RbTeO3 (Fm-3m) by DFT (r2SCAN) -> net magnetic moment 0.00 μB per atom
ZrSnSe<sub>4</sub> (P2/m) by r2SCAN+rVV10 -> net magnetic moment 0.00 μB per atom